{"compound": "glassy Ga2O3-SiO2 (molar ratio 53.8:46.2)", "method": "r2SCAN+rVV10", "remark": "a learned potential made the glass", "lattice vibrational entropy at 300 K [k_B per atom]": 2.12, "zero-point energy [meV per atom]": 82.4}
{"compound": "glassy SiO2-B2O3-Al2O3 (molar ratio 67.5:23.8:8.6)", "method": "r2SCAN+rVV10", "remark": "a learned potential made the glass; the cells have voids", "lattice vibrational entropy at 300 K [k_B per atom]": 1.65, "zero-point energy [meV per atom]": 112}
{"compound": "glassy H5N36Si59 (density 2.569 g/cm³)", "method": "r2SCAN+rVV10", "remark": "a learned potential made the glass", "lattice vibrational entropy at 300 K [k_B per atom]": 1.61, "zero-point energy [meV per atom]": 97.2}
{"compound": "amorphous Mo70B30", "method": "DFT (r2SCAN)", "remark": "a learned potential made the glass", "lattice vibrational entropy at 300 K [k_B per atom]": 2.98, "zero-point energy [meV per atom]": 52.7}
{"compound": "glassy TiO2-HfO2-BaO (molar ratio 74:19:7)", "method": "r2SCAN+rVV10", "remark": "a learned potential made the glass", "lattice vibrational entropy at 300 K [k_B per atom]": 2.21, "zero-point energy [meV per atom]": 72.2}
{"compound": "melt-quenched amorphous Co68Y19Al7B6", "method": "DFT (r2SCAN)", "remark": "a learned potential made the glass", "lattice vibrational entropy at 300 K [k_B per atom]": 3.75, "zero-point energy [meV per atom]": 36.6}
{"compound": "glassy As41Te27Ge24Se8", "method": "r2SCAN+rVV10", "remark": "a learned potential made the glass", "lattice vibrational entropy at 300 K [k_B per atom]": 4.98, "zero-point energy [meV per atom]": 25.6}
{"compound": "glassy Ga2O3/In2O3-doped SnO2 (12.3 mol% Ga2O3 and 4.7 mol% In2O3)", "method": "r2SCAN+rVV10", "remark": "a learned potential made the glass", "lattice vibrational entropy at 300 K [k_B per atom]": 2.35, "zero-point energy [meV per atom]": 68.9}
{"compound": "glassy As44Se33Ge16P7", "method": "r2SCAN+rVV10", "remark": "a learned potential made the glass", "lattice vibrational entropy at 300 K [k_B per atom]": 4.58, "zero-point energy [meV per atom]": 29.9}
{"compound": "glassy Al2O3-HfO2-Sc2O3-Ta2O5 (molar ratio 28.8:48.5:12.1:10.6)", "method": "r2SCAN+rVV10", "remark": "a learned potential made the glass", "lattice vibrational entropy at 300 K [k_B per atom]": 2.10, "zero-point energy [meV per atom]": 76.6}
{"compound": "glassy C54Si46 (density 2.572 g/cm³)", "method": "r2SCAN+rVV10", "remark": "a learned potential made the glass; the glass is under strong stress", "lattice vibrational entropy at 300 K [k_B per atom]": 1.30, "zero-point energy [meV per atom]": 99.1}
{"compound": "amorphous Fe76B16Si8", "method": "DFT (r2SCAN)", "remark": "a learned potential made the glass", "lattice vibrational entropy at 300 K [k_B per atom]": 2.96, "zero-point energy [meV per atom]": 48.6}
{"compound": "amorphous Ge35Te34S31", "method": "r2SCAN+rVV10", "remark": "a learned potential made the glass", "lattice vibrational entropy at 300 K [k_B per atom]": 4.68, "zero-point energy [meV per atom]": 30.5}
{"compound": "glassy Si0.66Al0.34O0.56N0.84", "method": "r2SCAN+rVV10", "remark": "a learned potential made the glass", "lattice vibrational entropy at 300 K [k_B per atom]": 1.37, "zero-point energy [meV per atom]": 104}
{"compound": "glassy Al2O3-SnO2-In2O3 (molar ratio 28.1:51.9:20)", "method": "r2SCAN+rVV10", "remark": "a learned potential made the glass", "lattice vibrational entropy at 300 K [k_B per atom]": 2.16, "zero-point energy [meV per atom]": 74.6}
{"compound": "glassy Se94In6", "method": "r2SCAN+rVV10", "remark": "a learned potential made the glass", "lattice vibrational entropy at 300 K [k_B per atom]": 5.40, "zero-point energy [meV per atom]": 23.7}
{"compound": "glassy Se60Ge22Sb18", "method": "r2SCAN+rVV10", "remark": "a learned potential made the glass", "lattice vibrational entropy at 300 K [k_B per atom]": 5.04, "zero-point energy [meV per atom]": 25.3}
{"compound": "glassy HfO2-SiO2-Ta2O5 (molar ratio 51.3:46.2:2.6)", "method": "r2SCAN+rVV10", "remark": "a learned potential made the glass", "lattice vibrational entropy at 300 K [k_B per atom]": 2.13, "zero-point energy [meV per atom]": 84.1}
{"compound": "amorphous Fe59P23W11Nb7", "method": "DFT (r2SCAN)", "remark": "a learned potential made the glass", "lattice vibrational entropy at 300 K [k_B per atom]": 3.50, "zero-point energy [meV per atom]": 39.3}
{"compound": "glassy La2O3-ZrO2-GeO2 (molar ratio 36.1:54.4:9.5)", "method": "r2SCAN+rVV10", "remark": "a learned potential made the glass", "lattice vibrational entropy at 300 K [k_B per atom]": 2.73, "zero-point energy [meV per atom]": 58.9}
{"compound": "glassy Al2O3-ZrO2 (molar ratio 49.3:50.7)", "method": "r2SCAN+rVV10", "remark": "a learned potential made the glass", "lattice vibrational entropy at 300 K [k_B per atom]": 1.80, "zero-point energy [meV per atom]": 82.8}
{"compound": "glassy TiO2-MgO (molar ratio 51:49)", "method": "r2SCAN+rVV10", "remark": "a learned potential made the glass", "lattice vibrational entropy at 300 K [k_B per atom]": 2.00, "zero-point energy [meV per atom]": 74.6}
{"compound": "glassy Te40Se35Ge25", "method": "r2SCAN+rVV10", "remark": "a learned potential made the glass", "lattice vibrational entropy at 300 K [k_B per atom]": 5.32, "zero-point energy [meV per atom]": 23.9}
{"compound": "amorphous Al84La8Si8 oxide", "method": "r2SCAN+rVV10", "remark": "a learned potential made the glass", "lattice vibrational entropy at 300 K [k_B per atom]": 1.70, "zero-point energy [meV per atom]": 89.5}
{"compound": "glassy C92H8 (density 2.359 g/cm³)", "method": "r2SCAN+rVV10", "remark": "a learned potential made the glass", "lattice vibrational entropy at 300 K [k_B per atom]": 0.619, "zero-point energy [meV per atom]": 175}
{"compound": "amorphous Zr51Ti39Hf10 oxide", "method": "r2SCAN+rVV10", "remark": "a learned potential made the glass", "lattice vibrational entropy at 300 K [k_B per atom]": 2.16, "zero-point energy [meV per atom]": 71.3}
{"compound": "glassy Te75In14Ge11", "method": "r2SCAN+rVV10", "remark": "a learned potential made the glass", "lattice vibrational entropy at 300 K [k_B per atom]": 5.92, "zero-point energy [meV per atom]": 18.3}
{"compound": "amorphous Nb66Ta13Zn8Te13 oxide", "method": "r2SCAN+rVV10", "remark": "a learned potential made the glass", "lattice vibrational entropy at 300 K [k_B per atom]": 2.45, "zero-point energy [meV per atom]": 70.0}
{"compound": "glassy S50Ge31Se19", "method": "r2SCAN+rVV10", "remark": "a learned potential made the glass", "lattice vibrational entropy at 300 K [k_B per atom]": 3.94, "zero-point energy [meV per atom]": 39.5}
{"compound": "melt-quenched amorphous Ca70Mg10Zr20", "method": "DFT (r2SCAN)", "remark": "a learned potential made the glass; the alloy has partly unmixed", "lattice vibrational entropy at 300 K [k_B per atom]": 4.99, "zero-point energy [meV per atom]": 22.6}
{"compound": "glassy Se51S44As5", "method": "r2SCAN+rVV10", "remark": "a learned potential made the glass", "lattice vibrational entropy at 300 K [k_B per atom]": 4.75, "zero-point energy [meV per atom]": 32.4}
{"compound": "glassy HfO2-MgO (molar ratio 88:12)", "method": "r2SCAN+rVV10", "remark": "a learned potential made the glass", "lattice vibrational entropy at 300 K [k_B per atom]": 2.42, "zero-point energy [meV per atom]": 67.7}